At the r2SCAN+rVV10 level, Mo3Se4 (R-3) shows a total magnetic moment per atom of 0.00 μB/atom.
According to LDA, NbSbS$_{2}$ (P$\bar{6}$m2) has a total magnetic moment per atom of 0.00 μB/atom.